With r2SCAN meta-GGA, we obtain for the radium technetium phosphide RaTc<sub>2</sub>P<sub>2</sub> (I4/mmm, #139) a plasma frequency of 3.92 eV, an rms Fermi velocity ⟨v_F²⟩^(1/2) of 4.58 ×10⁵ m/s, a resistivity–mean free path product (ρλ) of 15.2 ×10⁻¹⁶ Ω m², a minimum plasma energy ħω_p of 1.95 eV, an ω<sub>p</sub>,max of 4.59 eV and a resistivity × MFP along the best axis of 11.1 ×10⁻¹⁶ Ω m².

With r2SCAN meta-GGA, we obtain for the strontium copper ruthenium oxide SrCuRuO<sub>6</sub> (C2, #5) an energy above the convex hull of 117 meV/atom, an E<sub>coh</sub> per atom of 4.51 eV/atom and a crystallographic density D<sub>x</sub> of 4.81 g/cc.

With r2SCAN meta-GGA, we obtain for the niobium aluminum boride Nb<sub>3</sub>AlB<sub>8</sub> (P6/mmm, #191) a CIELAB lightness L* of 79, a CIELAB a* of 1, a CIELAB b* of 4 and a C*<sub>ab</sub> of 4.

With r2SCAN meta-GGA, we obtain for RhAsS (P2<sub>1</sub>3, #198) (at 300 kelvin) a κ<sub>L</sub> of 29 W m-1 K-1, a k<sub>L</sub> (no isotope scattering) of 29 W m-1 K-1, a lattice thermal conductivity including grain-boundary scattering (100 nm grains) of 13 W m-1 K-1, a thermal diffusivity α (lattice only) of 13 mm²/s, a C<sub>V</sub> of 2.24 MJ/(m³ K) and a heat-capacity-weighted anharmonic linewidth-to-frequency ratio in percent of 0.26.

With r2SCAN+U, we obtain for Cu3CoCl2F6 (C2/m) an energy above the convex hull of 82 meV/atom and a crystallographic density D<sub>x</sub> of 4.31 g/cc.

With MACE-MPA-0 (machine-learned potential), we obtain for the Co-Ga-Al compound Co<sub>6</sub>GaAl<sub>5</sub> (Cmmm, #65) a mean atomic volume of 12 Å³ per atom.

With r2SCAN meta-GGA, we obtain for the gallium silicide Ga<sub>4</sub>Si (P2/c, #13) a crystallographic density D<sub>x</sub> of 5.23 g/cc, a formation energy ΔE<sub>cp</sub> relative to the most competing phases of 19 meV/atom, an E<sub>coh</sub> per atom of 3.19 eV/atom and a DOS(E<sub>F</sub>) of 0.14 per eV per atom.

Calculations on a Se substitutional on Cl in CsAgBr<sub>2</sub>Cl (I4/mmm, #139) (1/6 substitution) with r2SCAN meta-GGA (remark: doubtful) yield a highest spin magnetic moment among all atomic sites of 0.362 μ_B.